First-principles data

formula, symmetry, theory, result
C9H6EuN3O7, No. 2, r2SCAN+rVV10, magnetic moment at the Eu site 6.04 μB
NiRhPtSn, F-43m, DFT-r2SCAN, magnetic moment at the Ni site 0.59 μB; magnetic moment at the Rh site -0.13 μB; magnetic moment at the Pt site -0.04 μB